Simulation summary

PET-MAD-S 1.6 (machine-learned potential) gives Pb3TiF10 (No. 47) a min. optical phonon freq. at Γ (imag. as negative) of -277.4 cm-1. spin-polarised G0W0@r2SCAN (with PBEsol+U's spin-orbit coupling added) gives Mn2CrSbO6 (No. 146) (start: r²SCAN) a spin–orbit-corrected G₀W₀(r²SCAN) bandgap of 3.05 eV, a conduction band edge spin splitting (r2SCAN+G0W0 with SOC) of 0.00 eV and an energy of the lowest unoccupied d level above the conduction band minimum (G0W0 on r2SCAN, with SOC) of 1.21 eV. DFT-LDA gives NaInO2 (R-3m) (+3.6% biaxial strain in the (0001) plane) a volume of 13 Å³/atom. PET-MAD-S 1.6+D3(BJ) (machine-learned potential) predicts that a sheet of Sc2SeTe2 has an E_f of -1.5 eV per atom.